Simulation summary

* Nd2MgGe2 (space group P4/mbm, tetragonal): DFT-r2SCAN modulus of rigidity (G) 52.6 GPa, E-modulus 126 GPa, Poisson's ratio 0.20, volumetric mass density 6.22 g/cc, modulus of hydrostatic compression 70.5 GPa, universal anisotropy index A^U 0.65
* Ni2RhIr3 (space group C2/c, monoclinic): DFT-r2SCAN average Bader volume per Ni atom 10.0 Å³, average Bader volume per Rh atom 13.3 Å³, average Bader volume per Ir atom 14.9 Å³
* K2MnU2S6 (space group C2/m, monoclinic): r2SCAN+rVV10 net spin moment 0.82 μ_B/atom
* Ca2Pt2In (space group C2/c, monoclinic): r2SCAN+rVV10 modulus of rigidity (G) 33 GPa, E-modulus 86 GPa